Simulation summary

According to r²SCAN+rVV10, AlB₃O₆ (C2/c) has a cell volume V of 720.0 Å³, a number of atoms in the cell of 80 and a volume per atom of 9.000 Å³.
At the DFT-r2SCAN level, UCo2 (Fd-3m) shows a unit cell volume (Z = 8) of 326.1 Å³ and a volume per atom of 13.59 Å³.
According to DFT-PBEsol, GaAlNP (P3m1) has a unit cell volume of 61.64 Å³ and a number of atoms in the cell of 4.
At the DFT-r2SCAN level, ScRh2Be3 (P6/mmm) shows a conventional cell volume of 76.50 Å³ and a number of atoms in the cell of 6.